Calculated properties

alpha-Ta₂C in P-3m1, trigonal by r2SCAN, intrinsic part, bands filled at 300 K → spin Hall conductivity in r2SCAN with the spin along its own flow 78 ħ/e S/cm, spin Hall conductivity in r2SCAN -1181 ħ/e S/cm